Task: estimate the r²SCAN with HSE06 band edges result for Gd3Si5 on InAlP2 (001) (remark: this method failed a lab check: a barrier's change between two contacts on one III–V crystal; this method failed a lab check: a barrier's change between two nitrides or other such compounds on Si or Ge; 4f levels left out).
Answer: E_c − E_F at the interface 1.04 eV and E_F − E_v at the interface 1.19 eV

Task: estimate the r²SCAN with HSE06 band edges result for ScCu on AlSb (001) (remark: this method failed its lab check).
Answer: E_c − E_F at the interface 0.49 eV and E_F − E_v at the interface 1.08 eV

Q: What does r²SCAN+rVV10 with HSE06 band edges give for a Mg (10-10) [P63/mmc]/GaF3 (01-12) [R-3c] Schottky contact (remark: this method failed a lab check: a barrier's change between two metals on one substrate)?
A: The E_c − E_F at the interface is 0.20 eV and the E_F − E_v at the interface is 7.56 eV.

Task: estimate the r²SCAN+rVV10 with HSE06 band edges result for a Pd16S7 (110) [I-43m]/GaN (110) [F-43m] Schottky contact (remark: this method failed a lab check: a barrier's change between two metals on one substrate).
Answer: E_c − E_F at the interface 1.15 eV and E_F − E_v at the interface 1.86 eV

Q: What does r²SCAN+rVV10 with HSE06 band edges give for an Ir2Si (001) [Pnma]/BAs (110) [F-43m] Schottky contact (remark: this method failed a lab check: a barrier's change between two metals on one substrate)?
A: The E_c − E_F at the interface is 1.40 eV and the E_F − E_v at the interface is 0.350 eV.

Task: estimate the r²SCAN with HSE06 band edges result for Ta2B on O-terminated diamond (100) (remark: this method failed its lab check).
Answer: E_c − E_F at the interface 3.08 eV and E_F − E_v at the interface 2.22 eV

Q: What does r²SCAN with HSE06 band edges give for W2B on 6H-SiC (0001) (remark: this method failed its lab check)?
A: The E_c − E_F at the interface is 1.01 eV and the E_F − E_v at the interface is 1.90 eV.

Q: What does r²SCAN with HSE06 band edges give for LuB2 on 4H-SiC (0001) (remark: this method failed its lab check)?
A: The E_c − E_F at the interface is 1.28 eV and the E_F − E_v at the interface is 1.86 eV.